Computed values

hexagonal La2O3 (P-3m1), nearest-neighbor O_i–H_i pair | PBE0 (remark: the host may rearrange around H_i–O_i(-3); H_i–O_i(-3) may not be converged) | binding energy (positive if they attract) (H_i(-1) + O_i(-2) → H_i–O_i(-3)): 0.20 eV
GaInO4Zn (P2/m), nearest-neighbor Hf_In–F_O pair, chemically ordered alloy | r2SCAN | binding energy (positive if they attract) (F_O(+1) + Hf_In(+1) → F_O–Hf_In(+2)): -0.14 eV